Simulation summary

crystal, symmetry, theory, remark, result
CuRuTeO6, C2/c, r²SCAN+U, -, energy above hull (E_hull) 76 meV/atom; D_calc 6.35 g/cm^3; ΔE_f with SOC -1.031 eV per atom
half-Heusler LiZnP, -, r2SCAN, -, energy above hull (E_hull) 0.0 meV/atom; cohesion energy 2.80 eV per atom; D_calc 3.69 g/cm^3
C15H18ClNO, P-1, r²SCAN+rVV10, -, energy above hull (E_hull) 235 meV/atom; cohesion energy 4.71 eV per atom; D_calc 1.38 g/cm^3
N2H9InP2O8, "Fdd2, #43", r2SCAN, -, energy above hull (E_hull) 0.0 meV/atom; cohesion energy 4.24 eV per atom; D_calc 2.89 g/cm^3
LiBSe2, I-42d, r2SCAN, -, energy above hull (E_hull) 9 meV/atom; cohesion energy 3.87 eV per atom; D_calc 4.10 g/cm^3
Ta2O3(TeO3)2, "P21/c, #14", r2SCAN, -, energy above hull (E_hull) 0.0 meV/atom; cohesion energy 5.71 eV per atom; D_calc 6.51 g/cm^3; ΔE_f with SOC -2.164 eV per atom
Na2CdFeCl6 (sodium cadmium iron chloride), "P1, #1", r²SCAN+U, -, energy above hull (E_hull) 29 meV/atom; D_calc 3.05 g/cm^3
Ra3TiTa2O9, P-1, r²SCAN+U, -, energy above hull (E_hull) 0.0 meV/atom; D_calc 9.46 g/cm^3; ΔE_f with SOC -3.250 eV per atom
GdHoCu2O2Se2, "P4mm, #99", r2SCAN, 4f levels left out, energy above hull (E_hull) 8 meV/atom; D_calc 8.09 g/cm^3; net magnetisation (Ho-4f moments not included) 0.00 μB per formula unit
intermetallic Pu5Pt3, "P63/mcm, #193", r2SCAN, "One compound that might be among its lowest competing phases, Pu31Pt20 (space group I4/mcm, with 102 atoms in its primitive cell), went uncalculated, so the energy above the hull may be too low", energy above hull (E_hull) 6 meV/atom
La3AuGeS7, "P63, #173", r2SCAN, -, energy above hull (E_hull) 0.0 meV/atom; cohesion energy 5.07 eV per atom; D_calc 5.39 g/cm^3; ΔE_f with SOC -1.756 eV per atom
AgBi2Se3Cl, "P21/m, #11", r²SCAN+rVV10, -, energy above hull (E_hull) 0.0 meV/atom; cohesion energy 3.07 eV per atom; D_calc 7.45 g/cm^3; ΔE_f with SOC -0.469 eV per atom
C12H8Cl2N2, P21/c, r²SCAN+rVV10, -, energy above hull (E_hull) 385 meV/atom; cohesion energy 5.11 eV per atom; D_calc 1.64 g/cm^3
RbPrNb2O7 (rubidium praseodymium niobium oxide), "Imma, #74", r2SCAN, 4f levels left out, energy above hull (E_hull) 25 meV/atom; D_calc 5.22 g/cm^3
Rb2NaLuI6 (rubidium sodium lutetium iodide), "Fm-3m, #225", r²SCAN+rVV10, -, energy above hull (E_hull) 41 meV/atom; cohesion energy 3.18 eV per atom; D_calc 4.38 g/cm^3; ΔE_f with SOC -1.556 eV per atom
HoAuO3 (holmium gold oxide), "P21/m, #11", r2SCAN, 4f levels left out, energy above hull (E_hull) 0.0 meV/atom; D_calc 10.85 g/cm^3; ΔE_f with SOC -2.116 eV per atom